Computed values

When ordered SnTe0.75Se0.25 [Pm-3m] is calculated with rMS-RPBEl, the volume of the unit cell is 245.9 Å³ and the number of atoms in the cell is 8.
When ordered ZrSi0.5Ge1.5 [Amm2] is calculated with PBEsol, the volume of the unit cell (12 atoms) is 207.4 Å³ and the volume per atom is 17.28 Å³.
We ran HISS on ordered Mg0.2Hg0.8Te [R3m] and found that its volume of the unit cell (hexagonal axes, 30 atoms) is 1031 Å³ and its volume per atom is 34.35 Å³.
We ran r²SCAN on Mg2SnGeO6 [R3] and found that its volume of the unit cell (hexagonal axes) is 311.3 Å³ and its number of atoms in the cell is 30.
We ran HSE06 on Be2SiO4 [R-3] and found that its volume of the unit cell (hexagonal axes, Z = 18) is 1106 Å³.
We ran r2SCAN+rVV10 on BiMgAsTe4 [P2_1/m] and found that its volume of the unit cell (14 atoms) is 442.7 Å³ and its volume per atom is 31.62 Å³.
When orthorhombic MgGeN2 [Pna21] is calculated with r2SCAN+rVV10, the volume of the unit cell (16 atoms) is 186.7 Å³.
We ran PBE+D3(BJ) on CuBiNF [P3m1] and found that its volume of the unit cell (Z = 1) is 61.63 Å³.
We ran r2SCAN-L on CdHgZn4Te6 [P3m1] and found that its volume of the unit cell (Z = 1) is 374.4 Å³ and its volume per atom is 31.20 Å³.
When CaTe (calcium telluride) [P6_3/mmc] is calculated with r2SCAN+SOC, the volume of the unit cell (4 atoms) is 131.2 Å³.
When Ag7ZnCr8Hf8S32 [Fmm2] is calculated with r²SCAN, the volume of the unit cell (224 atoms) is 4543 Å³.
We ran r2SCAN+rVV10 on Y2Zn2Pb [P4/mbm] and found that its volume of the unit cell (Z = 2) is 228.7 Å³.